Within HSE06, Sn on Si's site in amorphous HfSiO4 (mean over sites) (remark: this method failed its lab check; a learned potential made the glass) is found to have a (+1/0) defect level above the top of the valence band of 0.60 eV, a donor ionization energy (+1/0) of 5.34 eV, an acceptor ionization energy (0/-1) of 4.18 eV, a (0/-1) defect level below the bottom of the conduction band of 1.76 eV, a (-1/-2) defect level above the top of the valence band of 3.33 eV and a (-1/-2) defect level below the bottom of the conduction band of 2.61 eV.
a-AlLaON (33 at.% Al, 12.2 at.% La, 29.1 at.% O and 25.8 at.% N) was studied in r2SCAN+rVV10 (remark: a learned potential made the glass), where its Born effective charge averaged over Al atoms equals 2.56 e, its Born effective charge averaged over La atoms equals 3.98 e, its Born effective charge averaged over N atoms equals -2.60 e and its Born effective charge averaged over O atoms equals -2.28 e.
Within r2SCAN+rVV10, Cs4 Se4 Th1 [#12] is found to have a ⟨V_Bader⟩(Cs) of 37.6 Å3, a ⟨V_Bader⟩(Th) of 23.6 Å3 and a ⟨V_Bader⟩(Se) of 41.7 Å3.
TlFeP3O9 [P1] was studied in r2SCAN+U, where its V/N equals 16.0 Å³ per atom.
Within r2SCAN+SOC, Ga5 Ti4 V1 [#123] is found to have an anisotropy constant K of 0.081 MJ/m³ and an anisotropy energy E_ani of 0.077 meV per magnetic atom.
Au1 Pd1 [#141] (same cell size and shape as PtPd) was studied in LDA (remark: doubtful), where its mean Fermi velocity ⟨vF⟩ equals 3.650 10⁵ m/s.
Within r2SCAN shifted to the HSE06 gap, Ge1 Rh1 S1 [#4] is found to have a long-wavelength refractive index of 4.26, a clamped-ion dielectric permittivity ε(∞) of 18.1, a 589 nm refractive index of 4.73, a zero-frequency electronic birefringence Δn(0) of 0.121, a birefringence Δn at 589 nm of 0.642 and a lowest photon energy with direct absorption coefficient α_dir ≥ 1 μm⁻¹ of 1.21 eV.
1:2 ordered perovskite barium calcium niobate was studied in r2SCAN shifted to the HSE06 gap, where its long-wavelength refractive index equals 2.07, its clamped-ion dielectric permittivity ε(∞) equals 4.28, its 589 nm refractive index equals 2.12, its zero-frequency electronic birefringence Δn(0) equals 0.027, its birefringence Δn at 589 nm equals 0.030 and its Abbe number Vd equals 29.
Within r2SCAN+rVV10, O2 Pa2 S1 Se2 [#166] is found to have an energy separation between the two highest valence bands of 0.00 eV.
Ag1 In3 Te5 [#146] was studied in r2SCAN+rVV10, where its ΔHf equals -0.35 eV per atom.
Within LDA, a neutral missing tin atom in Ag1 Cu1 Ni1 Sn1 [#11] (supercell size: 32 atoms, reference: pure elements) (remark: doubtful: it includes the strain energy of another functional's geometry) is found to have a defect formation energy of 1.51 eV.
C6H2N2S2 [#2] was studied in HSE06, where its theoretical minimum direct energy gap equals 2.96 eV and its theoretical band gap including spin-orbit coupling equals 2.90 eV.
Within r2SCAN+U, Ba1 Co1 Cr2 O8 [#12] is found to have an effective mass of holes at 2° to the a-axis of 1.7 mₑ, a hole effective mass along the b axis of 3.5 mₑ and a hole effective mass at 2 degrees from the direction perpendicular to the ab plane of 8.2 mₑ.
Ag1 O3 Se1 [#11] ((001) biaxial strain, ε = +3%) was studied in PBEsol (remark: without LO-TO splitting), where its ω_max(Γ) equals 794 1/cm.
Within r²SCAN, Mg5 Pd1 [#65] is found to have a ρλ along the worst axis of 14.9 ×10⁻¹⁶ Ω m².
Br5 Cs2 O1 Pa1 [#107] was studied in r2SCAN+rVV10 shifted to the HSE06 gap, where its lowest photon energy with direct absorption coefficient α_dir ≥ 1 μm⁻¹ equals 4.59 eV, its theoretical optical absorption onset relative to Eg equals 0.19 eV, its lowest photon energy with direct absorption coefficient α_dir ≥ 10 μm⁻¹ equals 4.74 eV, its α_direct at λ = 589 nm equals 0.00 per μm and its maximum theoretical PV efficiency for a 0.5-micrometer-thick absorber (direct absorption only) equals 0.0 %.
Within r2SCAN+U, Y2Mo4O15 [P21/c] is found to have a ρ of 3.98 g cm⁻³ and an E_hull (compound itself excluded from the hull) of -8 meV atom⁻¹.
Within r²SCAN, Mo5 Ta1 W4 [#123] is found to have a modulus of elasticity in shear of 135 GPa, a Young's modulus of elasticity of 350 GPa, a Poisson's ratio ν of 0.30, a ρ of 14.5 g cm⁻³, a K of 285 GPa and an elastic anisotropy (universal index) of 0.15.
Within r²SCAN, TiMn6Ge6 [P6/mmm] is found to have an absorption cross section per unit volume of a small sphere in water from 400 to 700 nm of 13 μm²/μm³ and an absorption cross section per unit volume of a small sphere in water from 700 to 1350 nm of 4.3 μm²/μm³.
Within HSE06, Ba4 In1 Te5 [#79] is found to have a theoretical band gap Eg of 0.46 eV.
the (100) Nb1 O4 Sn1 surface [#15] was studied in r²SCAN, where its surface energy per unit area equals 0.60 J/m^2.
O6 Ta1 V1 Zr1 [#102] was studied in r2SCAN+U, where its magnetization M equals 0.00 μB/atom.
Holes in CdGeN2 (cadmium germanium nitride) [#122] was studied in r2SCAN+SOC (remark: The undoped crystal's own electrons and holes change the coefficient by 10 μV/K or more up to 10¹⁸ per cm³ at 900 K, and the second set's often at heavier doping and lower temperature too. Those values hang on the gap, and on giving electrons and holes the same relaxation time. r2SCAN usually makes a gap too narrow. HSE06 gives these bands a gap of 2.03 eV), where its maximum PF/τ at 300 K equals 41 ×10¹⁰ W/(m K² s), its maximum PF/τ at 600 K equals 69 ×10¹⁰ W/(m K² s) and its maximum PF/τ at 900 K equals 76 ×10¹⁰ W/(m K² s).
a film of Pd2B on InP (001) was studied in r²SCAN, where its interface energy per unit area equals 0.46 J/m^2.